{"compound": "Pm-3m SrTiO3(110) on Cc Cu2SnS3(010)", "method": "r2SCAN+rVV10", "ideal work of separation (W_sep) [J/m²]": 1.16, "d_min (film–substrate) [Å]": 2.14, "interface dipole Δ [eV]": -0.82}
{"compound": "Th(100) [Fm-3m] on a LaSb(100) [Fm-3m] substrate", "method": "r2SCAN+rVV10", "ideal work of separation (W_sep) [J/m²]": 1.42, "d_min (film–substrate) [Å]": 3.24, "contact potential difference Φ(Th) − Φ(LaSb) [eV]": -0.612}
{"compound": "HgCdO2(100) [C2/m] on a PbBrF(001) [P4/nmm] substrate", "method": "r2SCAN+rVV10", "ideal work of separation (W_sep) [J/m²]": 0.410, "d_min (film–substrate) [Å]": 2.31, "interface dipole Δ [eV]": -0.712}
{"compound": "Zr(10-11) [P63/mmc] on a ZrSiO4(100) [I41/amd] substrate", "method": "r2SCAN+rVV10", "remark": "this method failed a lab check: work of separation", "ideal work of separation (W_sep) [J/m²]": 1.81}
{"compound": "CdS(110) [F-43m] on a Mg3Sb2(01-11) [P-3m1] substrate, lattice match 3", "method": "r2SCAN+rVV10", "ideal work of separation (W_sep) [J/m²]": 0.282, "d_min (film–substrate) [Å]": 2.46, "interface dipole Δ [eV]": 0.0815}
{"compound": "Nd2S3(100) [Pnma] on a Ca3PN(110) [Pm-3m] substrate", "method": "r2SCAN+rVV10", "ideal work of separation (W_sep) [J/m²]": 0.95, "d_min (film–substrate) [Å]": 2.22}
{"compound": "Zr3Al3C5(0001) [P63/mmc] on a BN(0001) [P63/mmc] substrate", "method": "r2SCAN+rVV10", "remark": "this method failed a lab check: work of separation", "ideal work of separation (W_sep) [J/m²]": 0.38}
{"compound": "As2Te3(001) [C2/m] on a ZnF2(100) [P42/mnm] substrate", "method": "r2SCAN+rVV10", "ideal work of separation (W_sep) [J/m²]": 0.23, "d_min (film–substrate) [Å]": 2.95, "interface dipole Δ [eV]": -0.40}
{"compound": "ZnF2(100) [P42/mnm] on a HfO2(001) [P42/nmc] substrate", "method": "r2SCAN+rVV10", "ideal work of separation (W_sep) [J/m²]": 1.66, "d_min (film–substrate) [Å]": 1.89, "interface dipole Δ [eV]": -0.07}
{"compound": "SrF2(110) [Fm-3m] on a LaCuOSe(102) [P4/nmm] substrate", "method": "r2SCAN+rVV10", "ideal work of separation (W_sep) [J/m²]": 0.727, "d_min (film–substrate) [Å]": 2.37, "interface dipole Δ [eV]": -1.21}
{"compound": "Pd(100) [Fm-3m] on a BaSnO3(100) [Pm-3m] substrate", "method": "r2SCAN+rVV10", "remark": "this method failed a lab check: work of separation", "ideal work of separation (W_sep) [J/m²]": 1.87}
{"compound": "TiN(001)/PtSi(210)", "method": "r2SCAN+rVV10", "separation work [J/m²]": 1.65, "work of adhesion (limited to the metal's work of cohesion) [J/m²]": 1.65, "Young's contact angle [degrees]": 94, "vertical distance across the interface [Å]": 2.03}